Computed values

CdI2-type MgI2 (No. 164), +0.8% equibiaxial strain in (0001)
functional: r²SCAN+rVV10
calculated energy gap: 4.0 eV